{"compound": "La2YNi2", "space_group": "Cmmm", "method": "r2SCAN", "ρ × λ (worst axis) [×10⁻¹⁶ Ω m²]": 34.7}
{"compound": "In2MoO6", "space_group": "#136", "method": "r2SCAN", "In-projected ⟨ωph⟩ [cm⁻¹]": 166, "Mo-projected ⟨ωph⟩ [cm⁻¹]": 250, "O-projected ⟨ωph⟩ [cm⁻¹]": 424}
{"compound": "YOs4P12", "space_group": "Im-3", "method": "r2SCAN", "shear modulus G [GPa]": 116, "Young's modulus [GPa]": 289, "Poisson's ratio ν": 0.24, "ρ [g cm⁻³]": 7.69, "inverse volume compressibility [GPa]": 188, "universal elastic anisotropy (AU)": 0.00, "experiment": "bulk modulus = 189 GPa (filled skutterudite)"}
{"compound": "Hg2CdTeSe2", "space_group": "#36", "system": "hole-type charge carriers", "method": "HSE06+SOC", "thermoelectric power (TEP) at 900 K with doping of 1e+18 per cubic centimetre [μV K⁻¹]": -136, "thermoelectric power (TEP) at 900 K with doping of 1e+19 per cubic centimetre [μV K⁻¹]": 206, "thermoelectric power (TEP) at 900 K with doping of 1e+20 per cubic centimetre [μV K⁻¹]": 238, "thermoelectric power (TEP) at 900 K with doping of 1e+21 per cubic centimetre [μV K⁻¹]": 91}
{"compound": "monolayer BiOCl stacked on monolayer MoSeS", "method": "r2SCAN+rVV10 with HSE06 band edges", "remark": "this method failed a lab check: barrier for holes", "valence band step from the top layer to the bottom layer [eV]": 1.87}
{"compound": "GaAl2As2Bi", "space_group": "I-4m2", "system": "on the lattice of GaAl2As2Sb", "method": "r2SCAN", "nearest-neighbor distance averaged over all atoms [angstrom]": 2.501, "mean Bi-site bond distance (CN = 4) [angstrom]": 2.656}
{"compound": "Zn3Te2Se", "space_group": "#9", "method": "r2SCAN+rVV10 and r2SCAN", "remark": "signs depend on the cell's orientation", "piezoelectric polarisation per unit strain, e11 [C/m²]": -0.03, "piezoelectric polarisation per unit strain, e12 [C/m²]": 0.03, "piezoelectric polarisation per unit strain, e13 [C/m²]": 0.00, "piezoelectric polarisation per unit strain, e15 [C/m²]": -0.02, "piezoelectric polarisation per unit strain, e24 [C/m²]": -0.02, "piezoelectric polarisation per unit strain, e26 [C/m²]": 0.03}
{"compound": "RhPtZn2", "space_group": "#225", "method": "PBEsol+SOC", "maximum phonon energy [meV]": 31}
{"compound": "C2221 Y3TaO7(110) on P63/mmc MoTe2(0001)", "method": "r2SCAN+rVV10", "ideal work of separation (W_sep) [J/m2]": 0.487, "shortest interatomic distance across the interface [angstrom]": 3.22, "interface dipole potential [eV]": 0.120}
{"compound": "Ba2AuGe", "space_group": "Cmcm", "method": "r2SCAN", "reflectance at a wavelength of 450 nm [%]": 33, "reflectance at a wavelength of 550 nm [%]": 33, "reflectance at a wavelength of 633 nm [%]": 39, "reflectance at a wavelength of 650 nm [%]": 39}
{"compound": "Ba2Zn3Ga", "space_group": "Fmmm", "method": "r2SCAN", "volume [A^3/atom]": 28.7}
{"compound": "IrO2", "space_group": "#205", "system": "(111) surface, outermost layer 3 O, subsurface O", "method": "r2SCAN", "specific surface energy [J/m2]": 1.83}
{"compound": "CaZnOS", "space_group": "#186", "system": "(11-20) surface", "method": "r2SCAN", "specific surface energy [J/m2]": 0.83}
{"compound": "BaPtF", "space_group": "#166", "method": "HSE06+SOC", "intrinsic S at 600 K [μV K⁻¹]": -162, "intrinsic S at 900 K [μV K⁻¹]": -104}
{"compound": "NaCmBr4", "space_group": "P-1", "method": "r2SCAN+rVV10", "hole effective mass at 9° from the c axis [mₑ]": 2.4, "valence-band hole effective mass at an angle of 15° to the reciprocal axis a* [mₑ]": 3.5, "effective mass of holes at 16° to the b-axis [mₑ]": 11}
{"compound": "Cd2ZnSe3", "space_group": "#44", "method": "r2SCAN+rVV10", "mean linear thermal expansivity at 100 K [×10⁻⁶ K⁻¹]": 1.7, "mean linear thermal expansivity at 200 K [×10⁻⁶ K⁻¹]": 4.3, "mean linear thermal expansivity at 300 K [×10⁻⁶ K⁻¹]": 4.9, "mean linear thermal expansivity at 400 K [×10⁻⁶ K⁻¹]": 5.2, "mean linear thermal expansivity at 500 K [×10⁻⁶ K⁻¹]": 5.3, "mean linear thermal expansivity at 700 K [×10⁻⁶ K⁻¹]": 5.4}
{"compound": "Bi2O2(SO4)", "space_group": "#15", "system": "hole-type charge carriers", "method": "HSE06+SOC", "thermoelectric power (TEP) at 900 K with doping of 1e+18 per cubic centimetre [μV K⁻¹]": 740, "thermoelectric power (TEP) at 900 K with doping of 1e+19 per cubic centimetre [μV K⁻¹]": 541, "thermoelectric power (TEP) at 900 K with doping of 1e+20 per cubic centimetre [μV K⁻¹]": 344, "thermoelectric power (TEP) at 900 K with doping of 1e+21 per cubic centimetre [μV K⁻¹]": 156}
{"compound": "DyAl3Cl12", "space_group": "#151", "system": "native chlorine interstitial (Cl_{i}), defect formation energy minimized over growth conditions", "method": "r2SCAN+rVV10 with HSE06 band edges", "formation energy E_f of the defect with charge +1 for a Fermi level at the top of the valence band [eV]": 0.48, "formation energy E_f of the defect with charge 0 for a Fermi level at the top of the valence band [eV]": 1.85, "formation energy E_f of the defect with charge -1 for a Fermi level at the top of the valence band [eV]": 3.26}
{"compound": "Mg7Rh", "space_group": "#166", "method": "r2SCAN", "reflectance at a wavelength of 450 nm [%]": 71, "reflectance at a wavelength of 550 nm [%]": 71, "reflectance at a wavelength of 633 nm [%]": 73, "reflectance at a wavelength of 650 nm [%]": 73}
{"compound": "wurtzite CdO", "space_group": "#186", "method": "r2SCAN+SOC", "remark": "The undoped crystal's own electrons and holes change the coefficient by 10 μV/K or more up to 10¹⁹ per cm³ at 300 K, up to 10²⁰ at 600 K and up to 10²⁰ at 900 K, and the second set's often at heavier doping and lower temperature too. Those values, of which some even have their sign reversed, hang on the gap, and on giving electrons and holes the same relaxation time. r2SCAN usually makes a gap too narrow. HSE06 gives these bands a gap of 1.10 eV", "intrinsic σ/τ at 300 K [×10¹⁸ per Ω m s]": 0.082, "intrinsic σ/τ at 600 K [×10¹⁸ per Ω m s]": 0.83, "intrinsic σ/τ at 900 K [×10¹⁸ per Ω m s]": 2.2}
{"compound": "NiS2O6F2", "space_group": "#147", "system": "at T = 300 K", "method": "r2SCAN+U+rVV10", "phonon frequency at 50% of cumulative κ_lat (grain size 100 nm) [cm⁻¹]": 66, "phonon frequency at 90% of cumulative κ_lat (grain size 100 nm) [cm⁻¹]": 209}
{"compound": "Pb2Sn2S3Se", "space_group": "#166", "method": "r2SCAN", "remark": "doubtful: the gap is so narrow that the bands may be crossed or inverted", "calculated minimum direct band gap [eV]": 0.079}
{"compound": "La8IrRuZn6", "space_group": "Cmmm", "system": "at 2 GPa", "method": "PET-OMAD-S (machine-learned potential)", "volume [A^3/atom]": 23.4}
{"compound": "Cr2TiO8", "space_group": "#15", "method": "r2SCAN+rVV10", "average QTAIM atomic volume of Cr [Å3]": 7.1, "average QTAIM atomic volume of Ti [Å3]": 7.2, "average QTAIM atomic volume of O [Å3]": 16.1}